Hg3BeSe4 (I-42m)
functional: r²SCAN + SOC
remark: The undoped crystal's own electrons and holes change the coefficient by 10 μV/K or more up to 10¹⁹ per cm³ at 600 K and up to 10¹⁹ at 900 K, and the second set's often at heavier doping and lower temperature too. Those values, of which some even have their sign reversed, hang on the gap, and on giving electrons and holes the same relaxation time. r2SCAN usually makes a gap too narrow. HSE06 gives these bands a gap of 0.71 eV
intrinsic Seebeck coefficient at 300 K: -354 μV K⁻¹
intrinsic Seebeck coefficient at 600 K: -184 μV K⁻¹
intrinsic Seebeck coefficient at 900 K: -131 μV K⁻¹

bodieite (Bi₂SO₁₀Te₂)
functional: r2SCAN
pressure coefficient of the band gap dE_g/dP: -28.6 meV/GPa
calculated bandgap volume deformation potential αV: 1.09 eV
bulk modulus B: 38.2 GPa

LaZrTe3 (C2/m), (001) surface, 9.4 Å film
functional: r2SCAN
surface energy γ: 0.25 J/m2

AuScBa₂O₄ (P4/mmm)
functional: r²SCAN+D3(BJ)-ATM
directionally averaged hole effective mass (harmonic mean): 0.978 m₀

amorphous Si68Al20Y12 oxide
functional: r2SCAN
remark: a learned potential made the glass
static relative permittivity: 5.636

ordered Ba₀.₇₅Sr₀.₂₅C₂ (C2), +3.6% [100]/[010] shear strain
functional: r2SCAN
lowest zone-center optical phonon frequency (negative if imaginary): 45.13 cm⁻¹

VFe₂KCl₈ (P-1)
functional: r²SCAN+U+rVV10
hole effective mass at 15° from the normal to the ac plane: 17 m₀
effective hole mass along a direction 15° from the a axis: 23 m₀

ZrCuAgTe₃(20-1) surface (C2/m), Te termination above Te and Zr
functional: r²SCAN+rVV10
perpendicular relaxation of the outermost tellurium atoms away from the slab's central plane: -0.07 Å

Sr₂SiO₄ (Fddd)
functional: r2SCAN
rigidity modulus: 30.4 GPa
Young's modulus (Y): 82.3 GPa
Poisson's ratio ν: 0.35
calculated density: 4.20 g/cm^3
bulk modulus B: 90.6 GPa
elastic anisotropy (universal index): 2.4
experiment: Sr2SiO4 (orthorhombic, Pnma): density 4.5 g/cm³ (298 K)

InSbO₄ (P2₁/c)
functional: r2SCAN
formation energy relative to the convex hull: 12 meV per atom
atomisation energy per atom: 4.43 eV atom⁻¹
calculated density: 6.94 g/cm^3
ΔHf (incl. SOC): -1.703 eV atom⁻¹
experiment: InSbO4 (monoclinic): density 6.89 g/cm³

Ba2NiGe3 (Fmmm)
functional: r2SCAN
Ba 5d PDOS at EF (states/eV/Ba atom): 0.57
Ni 3d PDOS at EF (states/eV/Ni atom): 1.07
Ge 4s PDOS at EF (states/eV/Ge atom): 0.014
Ge 4p PDOS at EF (states/eV/Ge atom): 0.58

Bi₂O₃(−101) (bismite type) covered by Pd(001)
functional: r²SCAN+rVV10 with HSE06 band edges
electron Schottky barrier: 1.84 eV